Task: estimate the DFT (PBE) result for ZnCuGd2 (Fm-3m).
Answer: formation energy -0.3 eV per atom

Task: estimate the DFT (r2SCAN) result for FeRhIr4 (Cmmm).
Answer: formation energy -0.1 eV per atom

Task: estimate the DFT (r2SCAN) result for Pd3KP4 (P6/mmm).
Answer: formation energy -0.4 eV per atom

Task: estimate the r²SCAN+rVV10 result for Al2CaP2 (P63/mmc).
Answer: formation energy -0.9 eV per atom

Task: estimate the DFT (r2SCAN) result for Nb2Mo2N3 (R-3m) (no spin).
Answer: formation energy -0.9 eV per atom

Task: estimate the DFT (r2SCAN) result for MgTe2O5 (Pbcn).
Answer: formation energy -1.6 eV per atom

Task: estimate the DFT (r2SCAN) result for CuAgK2F6 (P4/mmm).
Answer: formation energy -2.2 eV per atom

Task: estimate the DFT (PBEsol) result for ordered Mg0.5Zn0.5O (P3m1).
Answer: formation energy -2.1 eV per atom

Q: What does DFT (PBE) give for SnGaSr (P63/mmc)?
A: The formation energy is -0.5 eV per atom.

Task: estimate the DFT (r2SCAN) result for NiThB4 (P4/mmm).
Answer: formation energy -0.6 eV per atom

Q: What does r²SCAN+rVV10 give for double perovskite IrLa2NaO6?
A: The formation energy is -2.6 eV per atom.

Task: estimate the hybrid DFT (HSE06) result for AgLuF4 (P-1).
Answer: formation energy -3.2 eV per atom

Q: What does optB86b-vdW give for InSbO4 (P2/c)?
A: The formation energy is -1.6 eV per atom.

Q: What does PET-OMAD-S (machine-learned potential) give for HfTaCu2 (P-6m2)?
A: The formation energy is 0.2 eV per atom.

Task: estimate the DFT (PBEsol) result for TiSiC2 (R3m).
Answer: formation energy -0.1 eV per atom

Task: estimate the r²SCAN+rVV10 result for LiScMg2Si2 (P-4m2).
Answer: formation energy -0.3 eV per atom